Calculated properties

At the PBEsol+D3(BJ) level, Sr3AsBi [Pm-3m] shows a unit cell volume (5 atoms) of 186.6 Å³.
At the PBEsol level, Rb2NbF4 [Fmmm] (remark: doubtful: it relaxed to a cell whose proportions differ from the given one's by over 8%) shows a unit-cell volume of 505.1 Å³ and a number of formula units Z of 4.
According to LDA, ordered InAs0.5Sb0.5 [P-4m2] has a unit-cell volume of 122.1 Å³ and a number of atoms in the cell of 4.
According to PET-OMat-S (machine-learned potential), ordered Zn0.5Hg0.5S0.25Se0.25Te0.5 [Pmm2] has a conventional cell volume of 232.1 Å³, a number of atoms in the cell of 8 and a volume per atom of 29.01 Å³.
At the PBE level, ScCrGe [Pnma] shows a unit cell volume of 202.3 Å³ and a number of atoms in the cell of 12.
At the r²SCAN0 level, Th3N4 [R-3m] shows a volume of the conventional unit cell (hexagonal axes, Z = 3) of 353.9 Å³ and a volume per atom of 16.85 Å³.
At the r²SCAN+U level, RbAg4Cu3F12 [Im-3] shows a unit cell volume of 584.4 Å³, a number of atoms in the cell of 40 and a volume per atom of 14.61 Å³.
According to r²SCAN+rVV10, K3NdBi2Se6 [C2/m] has a conventional cell volume (Z = 2) of 723.6 Å³.
According to PBEsol, Zr3VC4 [Pm-3m] has a unit cell volume of 94.34 Å³ and a number of formula units Z of 1.
At the PET-OMAD-S (machine-learned potential) level, Li3PS2Se2 [Fmm2] shows a unit-cell volume of 662.4 Å³, a number of atoms in the cell of 32 and a volume per atom of 20.70 Å³.
At the PBEsol level, TiSiGe [P2/c] shows a unit cell volume (12 atoms) of 175.7 Å³.
At the PET-OMat-S (machine-learned potential) level, MnRhNiPb [F-43m] shows a unit-cell volume (16 atoms) of 250.7 Å³.
At the mBEEF level, GaVO4 [Pnc2] shows a cell volume of 117.7 Å³ and a number of formula units Z of 2.
According to r²SCAN+rVV10, Ba2BiSbO6 [R-3] has a volume of the conventional unit cell (hexagonal axes) of 466.8 Å³, a number of atoms in the cell of 30 and a volume per atom of 15.56 Å³.
According to r2SCAN, Pt5AuIn2 [I4/mmm] has a unit cell volume (16 atoms) of 263.4 Å³.
According to PET-OMat-S (machine-learned potential), In8Al2P8BiSb [Pm] has a volume of the conventional unit cell (20 atoms) of 548.4 Å³ and a volume per atom of 27.42 Å³.
According to rVV10, CrSiTe3 [R-3] has a cell volume V (hexagonal axes) of 852.6 Å³ and a number of atoms in the cell of 30.
According to BLYP, rocksalt DyAs has a unit cell volume of 206.5 Å³, a number of atoms in the cell of 8 and a volume per atom of 25.81 Å³.
According to r2SCAN, RbK2AgF6 [P2_1/c] has a volume of the conventional unit cell of 366.6 Å³ and a number of formula units Z of 2.
According to r²SCAN+rVV10, AcBi2O4I [P4/mmm] has a volume of the conventional unit cell of 159.7 Å³, a number of formula units Z of 1 and a volume per atom of 19.96 Å³.
According to r²SCAN+U, SnVF6 [R-3] has a volume of the unit cell (hexagonal axes) of 361.9 Å³ and a number of atoms in the cell of 24.
At the r2SCAN level, CdAl2SO3 [R-3m] shows a cell volume V (hexagonal axes) of 518.7 Å³ and a number of formula units Z of 6.
According to HSE06, RbScMnCl6 [P312] has a unit cell volume of 276.9 Å³ and a number of formula units Z of 1.
At the r2SCAN level, Sc2Ru3Al [Cmmm] shows a unit-cell volume of 183.2 Å³ and a number of formula units Z of 2.